First-principles data

CsLi₂O₃H₃ (space group P2₁/m) | r2SCAN | electron Fröhlich coupling constant 3.46 | polaron binding energy E_pol (electron) 166 meV | electron polaron mass 1.1 m0 | dimensionless Fröhlich hole–phonon coupling constant 10.1 | mean longitudinal optical phonon energy 46 meV
barium platinum antimonide Ba₃Pt₂Sb₄ (space group C2/m) | r2SCAN+rVV10 | average interband dielectric loss factor ε″ over the 800–2500 nm band 13
intermetallic Ba₂Ag₃AlSn₄ (space group P4̄m2) | r2SCAN | density 6.85 g/cm3
Mg6Ga5 (space group C2/m) | r2SCAN | bare conduction-electron plasma energy E_p 5.94 eV | lowest principal unscreened plasma frequency 5.29 eV | lowest plasmon energy 12.68 eV | −Re(ε)/Im(ε) at a wavelength of 633 nm 0.91 | absorptance averaged over the solar spectrum in the opaque limit 20 % | daylight transmittance of a 10 nm film 13 %
Ca3Cu2Ni2As4 (space group P-3m1), neutral Cu vacancy, 33-atom cell, from the pure elements | HSE06 (remark: doubtful: it includes the strain energy of another functional's geometry) | formation enthalpy 0.78 eV
rubidium titanium fluoride Rb₂TiF₆ (space group P6₃mc) | r2SCAN (remark: signs depend on the cell's orientation) | ionic contribution to the electro-optic coefficient r13 -0.70 pm/V | ionic contribution to the electro-optic coefficient r33 -0.51 pm/V | ionic contribution to the electro-optic coefficient r51 0.05 pm/V
HoCu3Fe4O12 (space group Im-3) | r2SCAN+U shifted to the HSE06 gap | 589 nm absorption coefficient due to k-conserving transitions 3.7 per μm | ideal solar cell efficiency for a 0.5 μm thick absorber with direct absorption only 21.6 %
monoclinic CdCs₂I₄ (space group P2₁/m) | r2SCAN+rVV10 (remark: without LO-TO splitting) | top zone-centre optical mode 160 cm^-1
TlVBr2F (space group P4/mmm) | r2SCAN+U+rVV10 | electron eff. mass (ab plane) 0.30 m0 | m_e*[001] 0.21 m0
CdTe(001) covered by Pt | r2SCAN with HSE06 band edges (remark: this method failed a lab check: a barrier's change between two contacts on one III–V crystal; this method failed a lab check: a barrier's change between two nitrides or other such compounds on Si or Ge) | electron Schottky barrier 0.34 eV | hole Schottky barrier 0.91 eV [experiment: Pt on CdTe: Schottky barrier for electrons = 0.89 eV (300 K, n-type, highest reported value), Schottky barrier for holes = 1.03 eV]
ordered K₀.₈Na₀.₂F (space group R3̄m) | r2SCAN | cell volume per atom 17.4 Å^3/atom
zirconium tin oxide ZrSnO₄ (space group I4₁/a) | r2SCAN | dE_g/dP 33.0 meV/GPa | calculated dE_g/d ln V -6.22 eV | calculated volume deformation potential of the minimum direct band gap -6.43 eV | hydrostatic bulk modulus 189 GPa
Sc2ZrPdCu2Al3 (space group Amm2) | r2SCAN | cell volume per atom 17.0 Å^3/atom
Y₃AsSb₂ (space group Fmmm) | HSE06 | cell volume per atom 28.0 Å^3/atom
strontium gallium aluminum telluride SrGaAlTe₄ (space group P4/nbm), at 600 K | r2SCAN+rVV10 | intragranular κ_lat along the a axis (grain size 100 nm) 0.62 W/m-K | b-axis κ_ph within one 100 nm crystallite 0.62 W/m-K | intragrain lattice thermal conductivity along c for a grain size of 100 nm 0.97 W/m-K
Mg₁₆Sb₈N₂₃H (space group P1) | r2SCANh | net magnetization 0.00 Bohr magnetons per atom